Simulation summary

compound, symmetry, theory, result
3R-TaSe2, R3m, r2SCAN+rVV10 shifted to the HSE06 gap, index of refraction at 589 nm for light polarized perpendicular to the c-axis 3.01; nc(589 nm) 2.74
RbHoS₂, R3̄m, r2SCAN+rVV10 shifted to the HSE06 gap, index of refraction at 589 nm for light polarized perpendicular to the c-axis 2.27; nc(589 nm) 2.17
SbCl₃, Pnma, r2SCAN+rVV10 shifted to the HSE06 gap, na(589 nm) 2.01; RI at 589 nm (along b) 2.14; nc(589 nm) 2.07
Ca2NiIrO6, C2/m, r2SCAN+U shifted to the HSE06 gap, refractive index at 589 nm in a direction 24° from the a axis 3.23; RI at 589 nm (along b) 3.38; RI at 589 nm (59° from the c axis) 3.76
Eu₄OI₆, P6₃mc, r2SCAN+rVV10 shifted to the HSE06 gap, index of refraction at 589 nm for light polarized perpendicular to the c-axis 2.14; nc(589 nm) 2.16
C₁₂H₁₆Cl₂N₂O, P1̄, r2SCAN+rVV10 shifted to the HSE06 gap, refractive index at 589 nm in a direction 51° from the a axis 1.66; refractive index at 589 nm in a direction 34° from the b axis 1.82; RI at 589 nm (39° from the c axis) 1.90
RbCrTe₂, R3m, r2SCAN+rVV10 shifted to the HSE06 gap, index of refraction at 589 nm for light polarized perpendicular to the c-axis 3.34; nc(589 nm) 3.03
V₅W(PO₄)₆, P1, r2SCAN+U shifted to the HSE06 gap, RI at 589 nm (52° from the c axis) 1.81; refractive index at 589 nm in a direction 55° from the b axis 1.87; refractive index at 589 nm in a direction 33° from the a axis 1.97
Ag₂HgSiO₄, Fmm2, r2SCAN shifted to the HSE06 gap, na(589 nm) 2.10; RI at 589 nm (along b) 2.13; nc(589 nm) 2.26
ZnSbF₅, Cc, r2SCAN shifted to the HSE06 gap, refractive index at 589 nm in a direction 42° from the a axis 1.61; RI at 589 nm (along b) 1.66; RI at 589 nm (18° from the c axis) 1.67
Li₄ThSe₄, C2/m, r2SCAN shifted to the HSE06 gap, RI at 589 nm (47° from the c axis) 2.34; refractive index at 589 nm in a direction 11° from the a axis 2.35; RI at 589 nm (along b) 2.41
KV(SO4)2, C2/m, r2SCAN+U shifted to the HSE06 gap, refractive index at 589 nm for light polarized almost perpendicular to the bc plane 1.62; RI at 589 nm (8° from the c axis) 1.67; RI at 589 nm (along b) 1.68
Ca2ScAlS5, Cmc21, r2SCAN shifted to the HSE06 gap, na(589 nm) 2.45; RI at 589 nm (along b) 2.42; nc(589 nm) 2.42
AgFe(SO4)2, C2/m, r2SCAN+U shifted to the HSE06 gap, refractive index at 589 nm in a direction 7° from the b axis 1.85; refractive index at 589 nm in a direction 11° from the a axis 1.87; RI at 589 nm (8° from the c axis) 1.93
RbK₂Au₃Sb₂, R3̄m, r2SCAN+rVV10 shifted to the HSE06 gap, index of refraction at 589 nm for light polarized perpendicular to the c-axis 4.55; nc(589 nm) 4.58